First-principles data

Task: estimate the GGA-PBEsol result for Ta<sub>4</sub>Al (#69).
Answer: V/N 17 Å³ per atom